{"formula": "Ag4MnCl6F", "sg": "F-43m", "xc": "HSE06 hybrid DFT", "calculated E_g [eV]": 0.00}
{"formula": "tetragonal LaPtCuZn₂", "sg": "No. 129", "xc": "DFT (PBEsol)", "calculated E_g [eV]": 0.00}
{"formula": "monoclinic V₄Mo₂Ga₃C₃", "sg": "No. 15", "xc": "r2SCAN meta-GGA", "calculated E_g [eV]": 0.00}
{"formula": "SrLa2Ta2N6", "sg": "I4/mmm", "xc": "HSE06 hybrid DFT", "calculated E_g [eV]": 0.84}
{"formula": "orthorhombic TiCoRhSi", "sg": "No. 65", "case": "(001) in-plane biaxial strain of +2%", "xc": "r²SCAN-L", "calculated E_g [eV]": 0.00}
{"formula": "Si", "sg": "C2/m", "case": "+4.5% biaxial strain in the (001) plane, other dimensions held", "xc": "SCC-DFTB (tight binding)", "calculated E_g [eV]": 0.42, "measured": "unstrained Si (phase not stated): band gap = 1.12 eV (298 K, indirect, bulk)"}
{"formula": "orthorhombic Ba₂Au₂Sn", "sg": "No. 71", "case": "(100) in-plane biaxial strain of -3%", "xc": "HSE06 hybrid DFT", "calculated E_g [eV]": 0.00}
{"formula": "HfSiC2", "sg": "Pmc21", "case": "-3.6% biaxial strain in the (001) plane, other dimensions held", "xc": "B3LYP", "calculated E_g [eV]": 1.18}
{"formula": "BaAg2InSe4", "sg": "I-42m", "xc": "r²SCAN+rVV10", "calculated E_g [eV]": 0.00}
{"formula": "tetragonal Cs₂MgCl₄", "sg": "No. 139", "xc": "PBEsol+D3(BJ)", "calculated E_g [eV]": 5.09}
{"formula": "orthorhombic Bi₃InO₇", "sg": "No. 20", "xc": "HSE06 hybrid DFT", "calculated E_g [eV]": 0.37}
{"formula": "orthorhombic Sr₂InN₂", "sg": "No. 64", "xc": "HSE06 hybrid DFT", "calculated E_g [eV]": 0.00}
{"formula": "tetragonal CdPdF₄", "sg": "No. 140", "xc": "r2SCAN meta-GGA", "calculated E_g [eV]": 1.42}
{"formula": "CdSiP2", "sg": "I-42d", "xc": "optB88-vdW", "calculated E_g [eV]": 1.46, "measured": "band gap = 2.2 eV"}
{"formula": "triclinic Pt₁₀SnGe", "sg": "No. 2", "xc": "HSE06 hybrid DFT", "calculated E_g [eV]": 0.00}
{"formula": "tetragonal La₂Rh₄FeSb₃", "sg": "No. 115", "case": "at the lattice parameters of La₂Rh₄FeAs₃", "xc": "revTPSS", "calculated E_g [eV]": 0.00}
{"formula": "epsilon-ditungsten carbide", "case": "-0.8% axial strain in the [0001] direction", "xc": "HSE12s", "calculated E_g [eV]": 0.00, "measured": "unstrained W2C (hexagonal): band gap = 0 eV (a metal, no gap)"}
{"formula": "Mn4CuC2As", "sg": "P-6m2", "case": "on the lattice of Mn4AuC2As", "xc": "HISS", "calculated E_g [eV]": 0.00}
{"formula": "In5Ga2", "sg": "P4/mbm", "xc": "r2SCAN meta-GGA", "calculated E_g [eV]": 0.00}
{"formula": "tetragonal LiInBr₄", "sg": "No. 112", "xc": "HSE06 hybrid DFT", "calculated E_g [eV]": 4.08}
{"formula": "orthorhombic Ga₂Al₂Sb₂O₉", "sg": "No. 55", "xc": "HSE06 hybrid DFT", "calculated E_g [eV]": 3.97}
{"formula": "Ba2Hg", "sg": "I4/mmm", "xc": "vdW-DF3-opt2", "calculated E_g [eV]": 0.00}
{"formula": "tetragonal BaZnSb₂", "sg": "No. 139", "xc": "r²SCAN+rVV10", "calculated E_g [eV]": 0.00}
{"formula": "trigonal AgTa(AsO₄)₂", "sg": "No. 164", "xc": "HSE06 hybrid DFT", "calculated E_g [eV]": 4.57}
{"formula": "Li₂TlAsI₆", "case": "slab cut parallel to the (112̄0) plane, slab thickness of about 11 Å, surface indexed in the ordered cell", "xc": "HSE12", "calculated E_g [eV]": 2.55}
{"formula": "triclinic Mg₈Ni₃Mn₂O₁₃", "sg": "No. 2", "xc": "r²SCAN+U", "calculated E_g [eV]": 2.88}
{"formula": "trigonal (CH₃NH₃)₂AgInBr₆", "sg": "No. 147", "xc": "r²SCAN+rVV10", "calculated E_g [eV]": 2.59}
{"formula": "cubic Fr₂RbScBr₆", "sg": "No. 225", "xc": "HSE06 hybrid DFT", "calculated E_g [eV]": 4.75}
{"formula": "orthorhombic Pt₂PdGe", "sg": "No. 69", "xc": "HSE06 hybrid DFT", "calculated E_g [eV]": 0.00}
{"formula": "orthorhombic Al₄PAs₃", "sg": "No. 38", "xc": "HSE06@PBE", "calculated E_g [eV]": 1.96}
{"formula": "monoclinic Mg₂CdZn₂Te₅", "sg": "No. 5", "xc": "HSE06 hybrid DFT", "calculated E_g [eV]": 2.53}
{"formula": "tetragonal SnGeO₄", "sg": "No. 82", "xc": "optPBE-vdW", "calculated E_g [eV]": 2.90}